Calculated properties

formula, space group, case, functional, incompressibility [GPa]
Nb2WSi3Ge3, C2, -, HSEsol, 200
tetragonal GdFe2Si2, I4/mmm, -, r2SCAN, 126
half-Heusler ScAuSn, -, -, r2SCAN, 101
tetragonal Zr2Si2TeSe, P4mm, -, PBEsol, 86
orthorhombic Hf2CoCuGe2, Pmc2_1, nonmagnetic calculation, r2SCAN, 166
monoclinic ZrTi2Ni2Pd2As4, Pm, -, r2SCAN, 142
Ca4AgAsSe2, I4/mmm, -, r2SCAN+rVV10, 46
tetragonal V5RhZn2, P-4m2, -, MACE-MPA-0 (machine-learned potential), 145
cubic LiGaC, F-43m, -, PBEsol, 129
tetragonal La2GaAl7, P4mm, -, r2SCAN, 74
monoclinic C4H8BNaO4, C2/c, -, r2SCAN+rVV10, 14
cubic Mg9Ag6Sb8, F-43m, -, r2SCAN, 50